* SnO$_2$ in P-3m1: SevenNet-l3i5+D3(BJ) (machine-learned potential) cell volume (3 atoms) 39.99 Å³, volume per atom 13.33 Å³
* Fr$_2$AgBiBr$_2$Cl$_4$ in I4/mmm: optB86b-vdW cell volume (Z = 2) 658.0 Å³
* Pb$_5$SnS$_3$Te$_3$ in P3m1: GGA-PBEsol cell volume 345.7 Å³, number of formula units Z 1, volume per atom 28.81 Å³
* PtBrCl in P-1: HSE06+D3 cell volume 147.4 Å³, number of formula units Z 2
* LaIr$_3$GeSi in P6$_3$/mmc: GGA-PBE cell volume (12 atoms) 210.9 Å³
* SrAl$_2$ in P4/nmm: r²SCAN+D3(BJ) cell volume (6 atoms) 154.4 Å³, volume per atom 25.73 Å³
* CaTi$_3$O$_7$ in Pnma: r²SCAN cell volume (Z = 4) 583.4 Å³, volume per atom 13.26 Å³
* InGeGaTe$_3$ in Fmm2: r²SCAN cell volume (Z = 4) 676.5 Å³
* Pd$_5$Ni in R32: r²SCAN cell volume (hexagonal axes) 260.3 Å³, number of atoms in the cell 18, volume per atom 14.46 Å³
* KNaH$_2$Se$_2$ in Pm: GGA-PBE cell volume (6 atoms) 145.6 Å³
* HfTiGe2Si2 in C2: GGA-PBE cell volume 194.0 Å³, number of formula units Z 2, volume per atom 16.17 Å³
* Cd2Zn3Se5 in I-4m2: GGA-PBEsol cell volume 490.7 Å³, number of formula units Z 2, volume per atom 24.54 Å³
* BaMnTe$_2$ in Pnma: r²SCAN+rVV10 cell volume 562.1 Å³, number of atoms in the cell 16, volume per atom 35.13 Å³
* Ge$_2$SbTe$_4$ in C2/m: r²SCAN+rVV10 cell volume (Z = 2) 421.8 Å³, volume per atom 30.13 Å³
* Cu$_9$Cd$_3$SnSb$_3$S$_{13}$ in P1: HSE06 cell volume 606.1 Å³, number of formula units Z 1, volume per atom 20.90 Å³
* BaCaSb4 in Pm: r²SCAN+rVV10 cell volume 193.0 Å³, number of atoms in the cell 6, volume per atom 32.17 Å³
* HfPd$_2$Ag in I4/mmm: GGA-PBEsol cell volume 128.7 Å³, number of atoms in the cell 8, volume per atom 16.09 Å³
* Zr$_5$Sb$_3$N in P6$_3$/mcm: r²SCAN cell volume (Z = 2) 354.6 Å³, volume per atom 19.70 Å³
* Al$_2$SeS in Pmn2$_1$: LAK cell volume 201.9 Å³, number of atoms in the cell 8
* KNa$_2$Au$_3$As$_2$ in R-3m: GGA-PBEsol cell volume (hexagonal axes) 563.3 Å³, number of formula units Z 3, volume per atom 23.47 Å³
* Ag4AuZn in Amm2: r²SCAN cell volume (Z = 2) 202.0 Å³
* Pb$_2$SnMgTe$_4$ in R-3m: r²SCAN cell volume (hexagonal axes, 24 atoms) 770.9 Å³
* CaSb in P63/mmc: LDA cell volume 121.1 Å³, number of atoms in the cell 4
* Ni$_{12}$Sn$_3$Sb in Pmm2: MACE-MPA-0 (machine-learned potential) cell volume 206.4 Å³, number of formula units Z 1
* Co$_2$Cu$_2$Al in I4/mmm: SevenNet-l3i5 (machine-learned potential) (remark: doubtful: it relaxed to a cell whose proportions differ from the given one's by over 8%) cell volume 116.5 Å³, number of atoms in the cell 10
* PbGe$_3$Si$_2$N$_8$ in Pm: MACE-MPA-0 (machine-learned potential) cell volume 179.0 Å³, number of formula units Z 1, volume per atom 12.79 Å³
* Cs$_2$Cd$_2$SnTe$_4$ in C2/m: r²SCAN+SOC cell volume (Z = 2) 700.7 Å³, volume per atom 38.93 Å³
* InGaPAs in P3m1: GFN1-xTB (tight binding) cell volume 97.56 Å³, number of formula units Z 1, volume per atom 24.39 Å³
* Mn$_3$ReO$_6$ in P1: r²SCAN+U cell volume (10 atoms) 113.5 Å³
* InAlB$_2$P$_4$ in Pmm2: HSE06 cell volume 133.7 Å³, number of formula units Z 1
* WMo$_2$Te$_6$ in P3m1: r²SCAN+rVV10 cell volume 239.0 Å³, number of formula units Z 1
* HgCd$_4$Se$_5$ in R3m: r²SCAN+rVV10 cell volume (hexagonal axes, 30 atoms) 855.6 Å³